Calculated properties

## Ga$_{2}$Al$_{2}$PAs$_{3}$ (P$\bar{4}$m2)
r2SCAN results
static ε$_{r}$: 11.4

## magnesium chloride MgCl$_{2}$ (P4$_{2}$/mnm), -2% (001) biaxial strain
PBE results
static ε$_{r}$: 7.8

## calcium lead fluoride CaPbF$_{4}$ (R$\bar{3}$m)
PBEsol results
static ε$_{r}$: 15.4

## KTlSe (P4/nmm)
r2SCAN results
static ε$_{r}$: 25.0

## cesium lutetium sulfide CsLuS$_{2}$ (R$\bar{3}$m)
r2SCAN results
static ε$_{r}$: 11.8

## HfSiO$_{4}$ (F$\bar{4}$3m)
PBEsol results
static ε$_{r}$: 3.8
expt.: HfSiO4 (amorphous): static permittivity 15

## strontium tin oxide SrSnO$_{3}$ (Imma)
r2SCAN results
static ε$_{r}$: 17.0
expt.: SrSnO3 (Pnma): static permittivity 12 (ceramic)

## gamma-LiBO$_{2}$, -1.5% [001] uniaxial strain, lateral dimensions fixed
PBEsol results
remark: doubtful: the pseudopotential, basis or grid may have caused an error
static ε$_{r}$: 7.7

## LiGeBr$_{3}$ (P6$_{3}$)
r2SCAN+rVV10 results
static ε$_{r}$: 13.3

## scandium aluminum nitride ScAl$_{5}$N$_{6}$ (C2/m), -2% [010] uniaxial strain
PBEsol results
static ε$_{r}$: 22.8

## aluminum indium antimonide Al$_{5}$InSb$_{6}$ (P31m), -1% (0001) biaxial strain
LDA results
remark: doubtful
static ε$_{r}$: 13.4

## TiGeO$_{4}$ (Cmmm)
PBE results
remark: doubtful
static ε$_{r}$: 149.0

## strontium hydride SrH$_{2}$ (Pnma), lattice parameters set to BaH$_{2}$ values
PBEsol results
static ε$_{r}$: 17.7

## thallium platinum sulfide TlPt$_{2}$S$_{3}$ (P$\bar{3}$m1)
r2SCAN results
static ε$_{r}$: 17.5

## NaSbF$_{6}$ (R$\bar{3}$)
r2SCAN+rVV10 results
static ε$_{r}$: 3.7

## calcium tin lead oxide Ca$_{4}$SnPbO$_{8}$ (P2/m)
PBE results
static ε$_{r}$: 14.3

## potassium telluride K$_{2}$Te (Fm$\bar{3}$m)
PBEsol results
static ε$_{r}$: 6.0

## PrZr3F15 (R3m)
r2SCAN results
static ε$_{r}$: 12.2

## barium strontium thorium nitride BaSrTh$_{2}$N$_{4}$ (P6$_{3}$/mmc)
r2SCAN+rVV10 results
static ε$_{r}$: 54.4

## PbAu2(CN)4 (I4/mmm)
r2SCAN+rVV10 results
static ε$_{r}$: 38.0

## AcTaO4 (P21/c)
r2SCAN results
static ε$_{r}$: 34.6

## barium zirconium lead oxide Ba$_{2}$ZrPbO$_{6}$ (Fm$\bar{3}$m)
PBEsol results
static ε$_{r}$: 48.9

## titanium zirconium oxide TiZrO$_{4}$ (Cmmm), lattice parameters set to TiGeO$_{4}$ values
PBE results
static ε$_{r}$: 61.5
expt.: unstrained TiZrO4 (Pbcn): static permittivity 42

## Cs2NaBr3 (P-3m1)
PBEsol results
static ε$_{r}$: 6.9